Crystal & Space group & Functional & Remark & Result \\
\hline
CaLa$_2$Cu$_2$Zn$_2$Si$_4$ & Immm, #71 & r2SCAN meta-GGA & - & unit cell volume 432.5 Å³; number of atoms in the cell 22 \\
MgZr$_3$Pt$_2$PdAl$_2$ & Amm2, #38 & GGA-PBEsol & - & unit cell volume (18 atoms) 320.1 Å³; volume per atom 17.78 Å³ \\
YZrGe & P4/nmm & PET-MAD-S 1.6 (machine-learned potential) & - & unit cell volume 140.2 Å³; number of formula units Z 2 \\
ScRh4Zn3 & R-3m & r2SCAN meta-GGA & - & unit cell volume (hexagonal axes, Z = 3) 336.5 Å³ \\
SrYGa$_3$O$_7$ & Cmm2, #35 & r2SCAN meta-GGA & - & unit cell volume 661.0 Å³; number of atoms in the cell 48 \\
Au$_5$Ni & P4/mmm, #123 & AM05 & - & unit cell volume 94.73 Å³; number of formula units Z 1 \\
CaSm$_4$Ni$_2$B$_6$ & R$\bar{3}$m, #166 & r2SCAN meta-GGA & - & unit cell volume (hexagonal axes) 628.7 Å³; number of atoms in the cell 39; volume per atom 16.12 Å³ \\
LiLa2FeO6 & R-3 & r2SCAN meta-GGA & not the ground state & unit cell volume (hexagonal axes, 30 atoms) 336.4 Å³ \\
double perovskite NaBa$_2$OsO$_6$ & - & r2SCAN meta-GGA & - & unit cell volume 567.2 Å³; number of atoms in the cell 40; volume per atom 14.18 Å³ \\
PtFeCoNi & Pmm2, #25 & GGA-PBEsol & - & unit cell volume 47.74 Å³; number of atoms in the cell 4 \\
Pt$_2$Ti$_{13}$N$_{12}$ & R$\bar{3}$m, #166 & r2SCAN meta-GGA & - & unit cell volume (hexagonal axes) 824.6 Å³; number of atoms in the cell 81 \\
ZrZn & Pm-3m & GGA-PBEsol & - & unit cell volume 35.75 Å³; number of atoms in the cell 2 \\